Computed values

Task: estimate the r²SCAN with spin–orbit coupling result for p-type conduction in Ag₂GaBO₄ in No. 82 (remark: The undoped crystal's own electrons and holes change the coefficient by 10 μV/K or more up to 10¹⁸ per cm³ at 600 K and up to 10¹⁹ at 900 K, and the second set's often at heavier doping and lower temperature too. Those values, of which some even have their sign reversed, hang on the gap, and on giving electrons and holes the same relaxation time. r2SCAN usually makes a gap too narrow. HSE06 gives these bands a gap of 2.03 eV).
Answer: highest power factor over relaxation time (300 K) 26 ×10¹⁰ W/(m K² s), highest power factor over relaxation time (600 K) 29 ×10¹⁰ W/(m K² s) and highest power factor over relaxation time (900 K) 28 ×10¹⁰ W/(m K² s)

Task: estimate the HSE06 with spin–orbit coupling result for conduction-band electrons in BiAlO₃ in No. 26.
Answer: highest power factor over relaxation time (300 K) 4.8 ×10¹⁰ W/(m K² s), highest power factor over relaxation time (600 K) 13 ×10¹⁰ W/(m K² s) and highest power factor over relaxation time (900 K) 24 ×10¹⁰ W/(m K² s)

Task: estimate the HSE06 with spin–orbit coupling result for p-type conduction in Sr₂Te₃O₈ in No. 15 (remark: The holes are so heavy that they may hop rather than move in bands, which the calculation assumes).
Answer: highest power factor over relaxation time (300 K) 3.8 ×10¹⁰ W/(m K² s)

Task: estimate the r²SCAN with spin–orbit coupling result for p-type conduction in ZnInGaSe₃S in No. 1.
Answer: highest power factor over relaxation time (300 K) 12 ×10¹⁰ W/(m K² s), highest power factor over relaxation time (600 K) 33 ×10¹⁰ W/(m K² s) and highest power factor over relaxation time (900 K) 51 ×10¹⁰ W/(m K² s)

Q: What does HSE06 with spin–orbit coupling give for electrons in Ca4SbAsO in I4mm?
A: The highest power factor over relaxation time (300 K) is 2.8 ×10¹⁰ W/(m K² s), the highest power factor over relaxation time (600 K) is 9.4 ×10¹⁰ W/(m K² s) and the highest power factor over relaxation time (900 K) is 21 ×10¹⁰ W/(m K² s).

Task: estimate the HSE06 with spin–orbit coupling result for p-type conduction in Sc₄Ti₃O₁₂ in No. 1.
Answer: highest power factor over relaxation time (300 K) 18 ×10¹⁰ W/(m K² s), highest power factor over relaxation time (600 K) 22 ×10¹⁰ W/(m K² s) and highest power factor over relaxation time (900 K) 22 ×10¹⁰ W/(m K² s)

Task: estimate the r²SCAN with spin–orbit coupling result for conduction-band electrons in Cu₂Ga₂SeS₃ in No. 5.
Answer: highest power factor over relaxation time (with a coefficient of at least 100 microvolt per K, 900 K) 7.5 ×10¹⁰ W/(m K² s)

Q: What does r²SCAN with spin–orbit coupling give for conduction-band electrons in InAlS₃ in No. 36?
A: The highest power factor over relaxation time (300 K) is 6.0 ×10¹⁰ W/(m K² s), the highest power factor over relaxation time (600 K) is 16 ×10¹⁰ W/(m K² s) and the highest power factor over relaxation time (900 K) is 35 ×10¹⁰ W/(m K² s).

Task: estimate the HSE06 with spin–orbit coupling result for electrons in BiF3 in Pnma.
Answer: highest power factor over relaxation time (300 K) 16 ×10¹⁰ W/(m K² s), highest power factor over relaxation time (600 K) 28 ×10¹⁰ W/(m K² s) and highest power factor over relaxation time (900 K) 33 ×10¹⁰ W/(m K² s)

Q: What does HSE06 with spin–orbit coupling give for conduction-band electrons in skutterudite IrSb₃?
A: The highest power factor over relaxation time (with a coefficient of at least 100 microvolt per K, 300 K) is 18 ×10¹⁰ W/(m K² s).

Task: estimate the HSE06 with spin–orbit coupling result for p-type conduction in wurtzite-derived Zn₂PN₃.
Answer: highest power factor over relaxation time (300 K) 23 ×10¹⁰ W/(m K² s), highest power factor over relaxation time (600 K) 62 ×10¹⁰ W/(m K² s) and highest power factor over relaxation time (900 K) 89 ×10¹⁰ W/(m K² s)

Q: What does r²SCAN with spin–orbit coupling give for p-type conduction in YNb₃S₆ in No. 193 (remark: The undoped crystal's own electrons and holes change the coefficient by 10 μV/K or more up to 10¹⁸ per cm³ at 600 K and up to 10¹⁹ at 900 K, and the second set's often at heavier doping and lower temperature too. Those values hang on the gap, and on giving electrons and holes the same relaxation time. r2SCAN usually makes a gap too narrow. HSE06 gives these bands a gap of 0.85 eV)?
A: The highest power factor over relaxation time (300 K) is 4.4 ×10¹⁰ W/(m K² s), the highest power factor over relaxation time (600 K) is 16 ×10¹⁰ W/(m K² s) and the highest power factor over relaxation time (900 K) is 30 ×10¹⁰ W/(m K² s).

Task: estimate the r²SCAN with spin–orbit coupling result for conduction-band electrons in NaSbP₂S₆ in No. 4.
Answer: highest power factor over relaxation time (300 K) 5.5 ×10¹⁰ W/(m K² s), highest power factor over relaxation time (600 K) 9.6 ×10¹⁰ W/(m K² s) and highest power factor over relaxation time (900 K) 11 ×10¹⁰ W/(m K² s)

Q: What does r²SCAN with spin–orbit coupling give for p-type conduction in MgBe₂As₂ in No. 164 (remark: The undoped crystal's own electrons and holes change the coefficient by 10 μV/K or more up to 10¹⁸ per cm³ at 900 K, and the second set's often at heavier doping and lower temperature too. Those values hang on the gap, and on giving electrons and holes the same relaxation time. r2SCAN usually makes a gap too narrow. HSE06 gives these bands a gap of 0.84 eV)?
A: The highest power factor over relaxation time (with a coefficient of at least 100 microvolt per K, 300 K) is 3.1 ×10¹⁰ W/(m K² s), the highest power factor over relaxation time (with a coefficient of at least 100 microvolt per K, 600 K) is 17 ×10¹⁰ W/(m K² s) and the highest power factor over relaxation time (with a coefficient of at least 100 microvolt per K, 900 K) is 36 ×10¹⁰ W/(m K² s).

Task: estimate the r²SCAN with spin–orbit coupling result for conduction-band electrons in AgZn₃InS₅ in No. 1.
Answer: highest power factor over relaxation time (300 K) 1.7 ×10¹⁰ W/(m K² s), highest power factor over relaxation time (600 K) 4.7 ×10¹⁰ W/(m K² s) and highest power factor over relaxation time (900 K) 8.2 ×10¹⁰ W/(m K² s)

Task: estimate the HSE06 with spin–orbit coupling result for electrons in orthorhombic NaTaO3 in Pnma.
Answer: highest power factor over relaxation time (300 K) 22 ×10¹⁰ W/(m K² s), highest power factor over relaxation time (600 K) 60 ×10¹⁰ W/(m K² s) and highest power factor over relaxation time (900 K) 97 ×10¹⁰ W/(m K² s)

Q: What does HSE06 with spin–orbit coupling give for p-type conduction in ScHCl in No. 166?
A: The highest power factor over relaxation time (300 K) is 0.57 ×10¹⁰ W/(m K² s), the highest power factor over relaxation time (600 K) is 1.5 ×10¹⁰ W/(m K² s) and the highest power factor over relaxation time (900 K) is 2.0 ×10¹⁰ W/(m K² s).

Q: What does r²SCAN with spin–orbit coupling give for p-type conduction in LaAl₃O₆ in No. 15?
A: The highest power factor over relaxation time (300 K) is 8.6 ×10¹⁰ W/(m K² s), the highest power factor over relaxation time (600 K) is 12 ×10¹⁰ W/(m K² s) and the highest power factor over relaxation time (900 K) is 14 ×10¹⁰ W/(m K² s).

Task: estimate the r²SCAN with spin–orbit coupling result for p-type conduction in Ag₂BO₂F in No. 63.
Answer: highest power factor over relaxation time (300 K) 10 ×10¹⁰ W/(m K² s), highest power factor over relaxation time (600 K) 23 ×10¹⁰ W/(m K² s) and highest power factor over relaxation time (900 K) 32 ×10¹⁰ W/(m K² s)